Computed values

DFT (r2SCAN) run on Y5Cu2In (space group #140) finished: DOS(EF) = 1.06 per eV per atom
DFT (r2SCAN) run on UCd2O5 (space group #15), neutral missing O atom (site 3 of 3), relative to the pure elements, supercell of 32 atoms (remark: doubtful: it includes the strain energy of another functional's geometry) finished: formation enthalpy = 3.57 eV